formula	space group	method	result
RbLuCdF6	P-3	r2SCAN	unit cell volume (Z = 2) 258.3 Å³
CoNiAl	#216	PBEsol	unit cell volume (Z = 4) 159.6 Å³; volume per atom 13.30 Å³